First-principles data

[HSE] PrPd2Si2 (I4/mmm) (remark: not the ground state): net moment = 2.06 μB/formula unit